crystal, space group, system, method, remark, result
In₂Al₂BP₅, "Cm, no. 8", -2.4% (010) biaxial strain, HSE, -, lattice constant a 12.32 Å; unit-cell parameter b 3.881 Å; unit-cell edge length c 9.279 Å; ρ_calc 3.811 g/cm³; average nearest-neighbour interatomic distance 2.228 Å; distance from boron to the closest atom in its first coordination shell 1.949 Å
Ir4Ge5, P-4c2, "(100) surface, ending in Ge over Ge and Ge, from the bulk band edges", HSE, -, E_vac − E_VBM 4.6 eV
GaP, -, Gaᵢ defect, DD-RSH-CAM, further charges may be stable, trap level Et − Ev (2+/+) 0.84 eV; trap depth Ec − Et (2+/+) 1.48 eV; trap level Et − Ev (+/0) 2.29 eV; trap depth Ec − Et (+/0) 0.03 eV
KSr2RuO5, Immm, -, HISS, not the ground state, magnetic moment per atom 0.3 Bohr magnetons per atom
FeNbO4, Pnc2, -, r2SCAN+U shifted to the HSE06 gap, -, index of refraction along a at a wavelength of 589 nm 2.48; refractive index at 589 nm for light polarized along b 2.49; index of refraction along c at a wavelength of 589 nm 2.32
BiGaO₃, "P4mm, no. 99", holes, r2SCAN+SOC, -, 900 K Seebeck coefficient when doped to 1e+18 carriers per cubic centimeter 721 μV K⁻¹; 900 K Seebeck coefficient when doped to 1e+19 carriers per cubic centimeter 523 μV K⁻¹; 900 K Seebeck coefficient when doped to 1e+20 carriers per cubic centimeter 328 μV K⁻¹; 900 K Seebeck coefficient when doped to 1e+21 carriers per cubic centimeter 151 μV K⁻¹
Ru₄Rh₃Co, "Pm, no. 6", -0.8% (001) biaxial strain, GGA-PBEsol, -, magnetic moment per atom 0.2 Bohr magnetons per atom
YScO3, P63cm, -, r²SCAN, -, vibrational Helmholtz free energy at 50 K 65 meV/atom; vibrational Helmholtz free energy at 100 K 64 meV/atom; vibrational Helmholtz free energy at 200 K 56 meV/atom; vibrational Helmholtz free energy at 298 K 41 meV/atom; vibrational Helmholtz free energy at 600 K -41 meV/atom; vibrational Helmholtz free energy at 1000 K -207 meV/atom